DFT results

With r²SCAN+U, we obtain for La2CuFeO6 (P21/c) a volume of the unit cell of 236.6 Å³, a number of atoms in the cell of 20 and a volume per atom of 11.83 Å³.

With r²SCAN+rVV10, we obtain for half-Heusler HfPtSn a volume of the unit cell of 252.8 Å³ and a number of atoms in the cell of 12.

Calculations on Au3Cu (Pm-3m) with SG4 yield a volume of the conventional unit cell (Z = 1) of 62.47 Å³.

Calculations on MnFePt2Ni4 (#21) with GGA-PBEsol yield a volume of the conventional unit cell (Z = 2) of 191.9 Å³.

With GGA-PBEsol, we obtain for Y3AlN4 (#166) a conventional cell volume (hexagonal axes) of 307.5 Å³ and a number of formula units Z of 3.

Calculations on C5H11NNiO7S (#4) with r²SCAN+rVV10 yield a unit-cell volume of 463.3 Å³ and a number of formula units Z of 2.

With r²SCAN, we obtain for Sr2Zn2In5Ga (#38) a volume of the conventional unit cell of 498.7 Å³, a number of formula units Z of 2 and a volume per atom of 24.94 Å³.

With r²SCAN, we obtain for FeN (#216) a unit cell volume (8 atoms) of 87.60 Å³ and a volume per atom of 10.95 Å³.

Calculations on Ag2AlGaTe4 (#82) with PET-OMat-S (machine-learned potential) yield a unit cell volume of 505.4 Å³, a number of atoms in the cell of 16 and a volume per atom of 31.59 Å³.

Calculations on Ag6InSn (#123) with PET-OMat-S (machine-learned potential) yield a unit cell volume (Z = 1) of 153.9 Å³ and a volume per atom of 19.24 Å³.

With r²SCAN, we obtain for BaPdSi3 (#107) a unit-cell volume (Z = 2) of 199.5 Å³ and a volume per atom of 19.95 Å³.

With MACE-MPA-0 (machine-learned potential), we obtain for AuCr2GaO4 (#12) (remark: not the ground state) a cell volume V (16 atoms) of 203.8 Å³.

With SevenNet-0 (machine-learned potential), we obtain for Y3NiAl5 (#189) a conventional cell volume of 181.1 Å³ and a number of atoms in the cell of 9.

With r²SCAN+SOC, we obtain for HfZr2Cu (#123) a unit-cell volume of 79.81 Å³ and a number of formula units Z of 1.

Calculations on PbSnO2Se (#123) with SevenNet-l3i5 (machine-learned potential) yield a unit cell volume (Z = 1) of 94.24 Å³.

Calculations on InAlPo2 (I4/mcm) with PET-MAD-S 1.6 (machine-learned potential) yield a cell volume V of 549.8 Å³, a number of formula units Z of 4 and a volume per atom of 34.36 Å³.

With r²SCAN+rVV10, we obtain for Zn5(NO3)2(OH)8·2H2O (C2/m) a volume of the unit cell of 655.2 Å³, a number of formula units Z of 2 and a volume per atom of 9.360 Å³.

Calculations on V2Co3Al (#123) with optPBE-vdW yield a conventional cell volume (6 atoms) of 72.48 Å³.

Calculations on RbAgI3 (#14) with r²SCAN yield a unit cell volume of 807.0 Å³ and a number of formula units Z of 4.

Calculations on NbSi (Pnma) with r²SCAN yield a unit cell volume (8 atoms) of 123.0 Å³ and a volume per atom of 15.37 Å³.

With GGA-PBEsol, we obtain for Ga3AlBSb5 (#160) a unit-cell volume (hexagonal axes, Z = 3) of 796.4 Å³.

With r²SCAN, we obtain for HfNiGe (#216) a volume of the unit cell (12 atoms) of 197.0 Å³.

With PET-OMAD-S (machine-learned potential), we obtain for AuAg2Bi2 (#64) a conventional cell volume of 449.1 Å³ and a number of formula units Z of 4.

With PET-OMat-S (machine-learned potential), we obtain for orthorhombic ZnSb a unit cell volume of 404.0 Å³, a number of atoms in the cell of 16 and a volume per atom of 25.25 Å³.

With r²SCAN, we obtain for Li2ScAlS4 (#5) a conventional cell volume (16 atoms) of 279.4 Å³.

Calculations on LaCe2YS4 (#10) with r²SCAN yield a unit cell volume of 190.9 Å³, a number of formula units Z of 1 and a volume per atom of 23.86 Å³.

Calculations on YScIn4N6 (#12) with GGA-PBEsol yield a volume of the unit cell (24 atoms) of 303.7 Å³.

Calculations on Bi2(CO3)2(SO4) (#113) with r²SCAN yield a volume of the conventional unit cell (30 atoms) of 460.8 Å³.

With vdW-DF3-opt2, we obtain for CdAg2I4 (I-42m) a unit-cell volume (Z = 2) of 509.2 Å³.

With r²SCAN, we obtain for TaCo2 (#227) (remark: doubtful) a unit-cell volume (24 atoms) of 308.2 Å³ and a volume per atom of 12.84 Å³.

With r²SCAN, we obtain for Mn3Ni9Ga4 (Pm-3m) a cell volume (16 atoms) of 188.5 Å³.

With MACE-MPA-0 (machine-learned potential), we obtain for Mo4GaAlC2 (#187) a conventional cell volume of 106.1 Å³ and a number of formula units Z of 1.